DFT results

PET-MAD-S 1.6 (machine-learned potential) predicts that VGeP [P4/nmm] has a volume of the conventional unit cell of 85.70 Å³, a number of formula units Z of 2 and a volume per atom of 14.28 Å³.
HSE predicts that CuAu-I-type MnPt has a unit cell volume of 30.50 Å³ and a number of formula units Z of 1.
PW91 gives TiSi3O8 [P2/m] a volume of the conventional unit cell (Z = 1) of 104.1 Å³.
GGA-PBEsol predicts that Hg2Ge2TeSe [P2_1/m] has a conventional cell volume of 298.4 Å³ and a number of formula units Z of 2.
r2SCAN+D3(BJ)-ATM gives N-Nb2O5 a cell volume of 1576 Å³ and a number of atoms in the cell of 112.
r2SCAN+rVV10 gives Cu2AgP2 [Cmcm] a volume of the unit cell (20 atoms) of 334.6 Å³.
GGA-PBEsol gives Au3Ni3Sc5Mg [Imm2] a conventional cell volume (24 atoms) of 408.2 Å³ and a volume per atom of 17.01 Å³.
r2SCAN+U+rVV10 predicts that CrScCl6 [P-31c] has a unit-cell volume (Z = 2) of 383.8 Å³ and a volume per atom of 23.99 Å³.
GGA-PBE gives B2NSb [R3m] a volume of the conventional unit cell (hexagonal axes, 12 atoms) of 147.6 Å³.
GGA-PBEsol gives α-YSF [P4/nmm] a volume of the unit cell (6 atoms) of 94.51 Å³.
GFN1-xTB (tight binding) gives TiWS3Se [P3m1] (remark: doubtful: it relaxed to a cell whose proportions differ from the given one's by over 8%) a cell volume (Z = 1) of 102.5 Å³.
GGA-PBEsol predicts that Ga2Rh2Ge [C2/m] has a unit cell volume (10 atoms) of 154.8 Å³.